First-principles data

## AgGaOS (P2_1/c, #14)
r2SCAN results
ε_∞ (r2SCAN): 5.39

## Fe2O2(TeO3) (P21/c)
r2SCAN+U and HSE06 results
static relative permittivity: 17

## Ca2Zn3S5 (I-4m2, #119)
HSE06 results
net magnetization: 0.0 Bohr magnetons per atom

## ordered Ga0.5Al0.5Sb (P2_1/m, #11)
LDA results
lowest zone-center optical phonon frequency (negative if imaginary): 31.24 cm⁻¹

## BaMgSiS4 (P2_1/m, #11)
r2SCAN results
formation energy relative to the convex hull: 78 meV/atom
cohesive energy: 4.42 eV atom⁻¹
ρ_calc: 3.17 g/cm^3

## manganese(II) selenide (P4/nmm, #129)
r2SCAN results
average spin moment per Mn atom including induced moments: 4.65 μB

## alpha-As2Te3 (C2/m), -1% biaxial strain in the (001) plane
PET-MAD-S 1.6+D3(BJ) (machine-learned potential) results
elastic strain energy: 0.873 meV/atom
average in-plane stress (σ_xx + σ_yy)/2 (tensile > 0): -0.480 GPa

## SrPd3Si2 (Imma)
r2SCAN results
free-carrier plasma frequency: 3.47 eV
Fermi-surface rms average of v_F: 4.08 ×10⁵ m/s
ρλ: 18.3 ×10⁻¹⁶ Ω m²
smallest principal plasma frequency: 3.10 eV
max. plasma freq.: 4.08 eV
figure of merit ρλ along the optimal transport axis: 14.2 ×10⁻¹⁶ Ω m²

## PtMn (P4/mmm), +2.25% biaxial strain in the (110) plane
TM results
net magnetization: 0.0 Bohr magnetons per atom

## NbPd5Pt6 (Immm, #71)
r2SCAN results
C11: 296 GPa
C12: 191 GPa
C13: 215 GPa
C22: 299 GPa
C23: 195 GPa
C33: 292 GPa

## InSbTe (R-3m, #166)
r2SCAN+rVV10 results
compression modulus: 24 GPa

## SrAuO2 (P4/mmm, #123)
PBEsol results
remark: without LO-TO splitting
highest-frequency Γ mode without LO–TO splitting: 555 cm⁻¹

## Tl2UI2Br4 (C2/m, #12)
r2SCAN+U results
fully spin-polarised energy range at the top of the valence band: 0.42 eV
opposite-spin CBM relative to the overall CBM: 1.00 eV

## KYHf2Te2O12 (P-3, #147)
r2SCAN results
compression modulus: 71 GPa

## MnCu3 (P63/mmc)
r2SCAN results
per-atom electron population of the occupied Mn(3d) states: 5.6
band center ε_3d − E_F of occupied Mn states: -3.30 eV
per-atom electron population of the occupied Cu(3d) states: 9.8
band center ε_3d − E_F of occupied Cu states: -3.20 eV

## ZnBeS2 (I-42d, #122)
r2SCAN results
average Bader volume of Zn: 12.7 Å³
average Bader volume of Be: 2.0 Å³
average Bader volume of S: 26.2 Å³